1. Rh3P3I5Cl [P31m, No. 157]: vdW-DF2 cell volume 338.0 Å³, number of formula units Z 1, volume per atom 28.16 Å³
2. InGaF6 [R-3]: DFT (PBEsol) volume of the conventional unit cell (hexagonal axes, 24 atoms) 319.4 Å³, volume per atom 13.31 Å³